r²SCAN predicts that hexagonal GdPtGeH [P-6m2, hexagonal] has a density ρ of 11.26 g/cc, an energy above the convex hull of competing phases of 16 meV/atom, an E_coh of 4.87 eV per atom and a DOS at EF of 0.35 per eV per atom. HSE03 predicts that cubic HfNiGe [F-43m, cubic] ((001)-plane biaxial strain: -2.4%) has a calculated direct band gap of 1.345 eV. r²SCAN predicts that trigonal SrMg2As2 [P-3m1, trigonal] has an electron effective mass of 0.39 m_0. PBEsol+DMFT at 600 K, paramagnetic predicts that K2CuPd3O6 [R-3m] has a DMFT mass enhancement of 2.0, a Sommerfeld constant per formula unit calculated within DMFT of 26.7 mJ/(mol K²), a max. local √⟨m_z²⟩ (DMFT) of 1.09 μB, a maximum persistent local magnetic moment along one axis in the paramagnetic state (DMFT) of 0.8 μB and a charge gap of the paramagnetic DMFT solution of 0.0 eV.